DFT results

We ran GGA-PBE on RuCoAl2 (space group Fm-3m) and found that its volume of the unit cell (Z = 4) is 202.1 Å³.
When BaMn4O8 (space group I4/m) is calculated with r²SCAN, the cell volume is 283.7 Å³ and the number of atoms in the cell is 26.
When Pt2HfGe2 (space group I4/mmm) is calculated with mBEEF, the cell volume V (Z = 2) is 167.5 Å³.
We ran r²SCAN on Tm3Au3Sb4 (space group I-43d) and found that its unit-cell volume (Z = 4) is 944.4 Å³.
When Ru8Si (space group C2/m) is calculated with GFN1-xTB (tight binding), the unit cell volume (18 atoms) is 256.4 Å³.
We ran HSE on V2Ru (space group P-3m1) and found that its volume of the conventional unit cell (Z = 2) is 77.89 Å³ and its volume per atom is 12.98 Å³.
When Rh6Zn5Ga (space group C2/m) is calculated with r²SCAN, the unit-cell volume (Z = 2) is 319.4 Å³.
When zinc-blende AlP (space group F-43m) is calculated with PBE+D3(BJ), the volume of the unit cell (8 atoms) is 162.3 Å³.
When CsCl-type CaPd (space group Pm-3m) is calculated with optB88-vdW, the unit-cell volume (2 atoms) is 43.38 Å³ and the volume per atom is 21.69 Å³.
When Cs2Sr2SbAs (space group P4mm) is calculated with r²SCAN, the cell volume V (6 atoms) is 270.2 Å³.
We ran MACE-MPA-0 (machine-learned potential) on TiNb3 (space group P2/m) and found that its conventional cell volume (Z = 1) is 71.86 Å³.
We ran SevenNet-0 (machine-learned potential) on BaSrSnZrO6 (space group Pmmm) and found that its conventional cell volume is 146.9 Å³, its number of atoms in the cell is 10 and its volume per atom is 14.69 Å³.